According to r²SCAN+rVV10, the barium molybdenum nitride Ba3MoN3 in #176 has an electron population outside the atomic regions per formula unit of 0.20. According to DFT-r2SCAN, the yttrium gallium arsenide Y5Ga2As in #140 has an electron population outside the atomic regions per formula unit of 0.23. According to DFT-r2SCAN, intermetallic YMg2Ni in #63 has an electron population outside the atomic regions per formula unit of 0.08. According to DFT-r2SCAN, intermetallic Y10IrAl3 in #194 has an electron population outside the atomic regions per formula unit of 0.88. At the DFT-r2SCAN level, intermetallic La3NiAg in #12 shows an electron population outside the atomic regions per formula unit of 0.04. At the DFT-r2SCAN level, the calcium chromium nitride Ca5CrN5 in #12 shows an electron population outside the atomic regions per formula unit of 0.42. According to DFT-r2SCAN, intermetallic Y12Ru6Bi in #204 has an electron population outside the atomic regions per formula unit of 0.77. At the DFT-r2SCAN level, intermetallic YScZn in #107 shows an electron population outside the atomic regions per formula unit of 0.03.